Calculated properties

When NbNF₂ [P3₁21] (ion: F, by: vacancy, directions: 3) is calculated with PBEsol (on a learned potential's structures, which DFT didn't relax again where its forces were small, with any size correction from that potential's own relaxations) (remark: here with no correction for the supercell's size), the activation barrier for fluorine vacancy migration in three dimensions is 0.42 eV.